Calculated properties

Task: estimate the r²SCAN+rVV10 result for Mg$_{3}$AgSb$_{3}$ [#11].
Answer: density 5.04 g/cm³, energy above competing phases 147 meV/atom, cohesive energy 2.63 eV/atom and states at Fermi level 0.36 per eV per atom

Q: What does DFT-r2SCAN give for CuSn$_{2}$Sb$_{3}$ [#9]?
A: The density is 5.81 g/cm³, the energy above competing phases is 19 meV/atom, the cohesive energy is 3.00 eV/atom and the states at Fermi level is 0.05 per eV per atom.

Task: estimate the DFT-r2SCAN result for Dy2Al3Si2 [C2/m].
Answer: density 5.81 g/cm³, energy above competing phases -11 meV/atom and states at Fermi level 0.27 per eV per atom

Q: What does r²SCAN+rVV10 give for a-Al$_{0.38}$Hf$_{0.37}$Zr$_{0.25}$O$_{0.868}$N$_{0.628}$ (remark: a learned potential made the glass)?
A: The density is 6.654 g/cm³, the Young's modulus is 160.695 GPa, the mean coordination of the cations is 5.380, the mean bond length is 2.057 Å and the formation energy is -2.646 eV/atom.

Q: What does DFT-r2SCAN give for Zr2TiC3 [C2/m]?
A: The density is 6.08 g/cm³, the energy above competing phases is 64 meV/atom, the cohesive energy is 7.41 eV/atom and the states at Fermi level is 0.13 per eV per atom.

Task: estimate the DFT-r2SCAN result for Mo$_{2}$GeCAs [#160].
Answer: density 7.41 g/cm³, cohesive energy 4.96 eV/atom and states at Fermi level 0.511 per eV per atom

Q: What does DFT-r2SCAN give for ReOs$_{2}$Al$_{3}$Ge$_{2}$ [#99]?
A: The density is 11.80 g/cm³, the cohesive energy is 5.63 eV/atom and the states at Fermi level is 0.018 per eV per atom.

Task: estimate the DFT-r2SCAN result for MgTiNi2 [Fm-3m].
Answer: density 5.91 g/cm³, energy above competing phases 78 meV/atom, cohesive energy 4.19 eV/atom and states at Fermi level 0.74 per eV per atom

Q: What does DFT-r2SCAN give for Ni4Ga3Ge [R3]?
A: The density is 8.73 g/cm³, the energy above competing phases is 12 meV/atom, the cohesive energy is 4.23 eV/atom and the states at Fermi level is 0.24 per eV per atom.

Q: What does r²SCAN+rVV10 give for PtIrBr7 [R-3]?
A: The density is 6.47 g/cm³, the energy above competing phases is 7 meV/atom and the cohesive energy is 3.02 eV/atom.

Experimentally, Ni2HfSn (Fm-3m) has a density of 11.35 g/cm³ (AlCu2Mn type, powder, X-ray density).
Task: estimate the DFT-PBEsol result for full-Heusler Ni$_{2}$HfSn.
Answer: density 11.56 g/cm³, energy above competing phases 45 meV/atom and states at Fermi level 0.50 per eV per atom

Task: estimate the DFT-r2SCAN result for Nb$_{5}$Fe [#65].
Answer: density 8.52 g/cm³

Task: estimate the DFT-r2SCAN result for Hf$_{3}$Be$_{3}$C$_{5}$ [#160].
Answer: density 8.91 g/cm³, energy above competing phases 349 meV/atom, cohesive energy 6.59 eV/atom and states at Fermi level 0.26 per eV per atom

Q: What does r²SCAN+rVV10 give for a-(In$_{2}$O$_{3}$)$_{0.6}$(ZnO)$_{0.208}$(GeO$_{2}$)$_{0.192}$ (remark: a learned potential made the glass)?
A: The density is 6.45 g/cm³.

Q: What does DFT-r2SCAN give for Y$_{2}$Pt$_{6}$B [#225]?
A: The density is 15.34 g/cm³, the mean distance to the nearest neighbour is 2.332 Å, the lattice constant a is 8.380 Å and the mean distance from the Pt site to its first shell of neighbours is 2.151 Å.

Q: What does r²SCAN+rVV10 give for BaB$_{2}$S$_{4}$ [#9]?
A: The density is 3.25 g/cm³, the energy above competing phases is -21 meV/atom and the cohesive energy is 5.04 eV/atom.